Simulation summary

Compound	Symmetry	Functional	Real part of the dielectric function at 633 nm	Optical dielectric constant (imaginary part, 633 nm)
BaCo₆As₄	#139	r2SCAN	-2.3	14
SrZn₅	#191	r2SCAN	-5.0	25
Ag4AuSn	Amm2	r2SCAN	-19	13
CaAgGa	#62	r2SCAN	-4.6	19
Zr3PdPt2In2Al	Amm2	r2SCAN	7.6	32
ZrRh₆Al₅	#65	r2SCAN	3.5	17
SrAu2ZnIn	I-4m2	r2SCAN	-14	16
La₃Rh₂Cu₂Ge₄	#71	r2SCAN	2.7	15
Sc₅Pd₆Ag	#71	r2SCAN	-3.8	5.9
As₃P	#25	r2SCAN	4.6	23
CaYIn₄O₈	#160	r2SCAN	1.1	1.4
MgIn₄GeSe₈	#160	r2SCAN+rVV10	11	3.2